Computed values

klockmannite CuSe (P63/mmc) by r2SCAN meta-GGA → unit-cell volume 238.6 Å³, number of formula units Z 6, volume per atom 19.88 Å³
monoclinic Co3Sc6As2P (C2, No. 5) by vdW-DF3-opt2 → unit-cell volume 402.5 Å³, number of atoms in the cell 24
B32 lithium aluminide by SevenNet-0 (machine-learned potential) → unit-cell volume (16 atoms) 257.4 Å³
cubic RhMnTiGe (F-43m, No. 216) by SCAN → unit-cell volume 209.2 Å³, number of formula units Z 4, volume per atom 13.07 Å³
Cs2FCl (R-3m) by DFT-LDA → unit-cell volume (hexagonal axes, Z = 3) 361.3 Å³
orthorhombic Pd5NiBa3 (Imm2, No. 44) by GGA-PBEsol → unit-cell volume 720.0 Å³, number of formula units Z 4
Ca4Ag4BAs3S12 (R3) by r2SCAN meta-GGA → unit-cell volume (hexagonal axes, Z = 3) 1825 Å³
trigonal GePb2Te3 (P-3m1, No. 164) by DFT-LDA → unit-cell volume 178.7 Å³, number of atoms in the cell 6, volume per atom 29.79 Å³
hexagonal CsMnF3 (P63/mmc) by r2SCAN+U → unit-cell volume 509.4 Å³, number of formula units Z 6
tetragonal Hf2ScNaO6 (I-42m, No. 121) by SevenNet-l3i5 (machine-learned potential) → unit-cell volume 250.5 Å³, number of atoms in the cell 20, volume per atom 12.53 Å³
hexagonal Ti2SiPb (P-6m2, No. 187) by PET-OMat-S (machine-learned potential) → unit-cell volume (Z = 1) 79.81 Å³
Cu2CoSbO5 (Cm) by r2SCAN+U+rVV10 → unit-cell volume (Z = 12) 1258 Å³
WNb2CN2 (Immm) by DFT-LDA → unit-cell volume (Z = 2) 124.8 Å³
hexagonal Ca5Sb3 (P6_3/mcm, No. 193) by GGA-PBE → unit-cell volume (Z = 2) 498.1 Å³, volume per atom 31.13 Å³
MoNiP2 (P63/mmc) by r2SCAN meta-GGA → unit-cell volume (Z = 2) 107.0 Å³
tetragonal TiHfSr2O6 (P4/mmm, No. 123) by GGA-PBE → unit-cell volume 133.1 Å³, number of formula units Z 1, volume per atom 13.31 Å³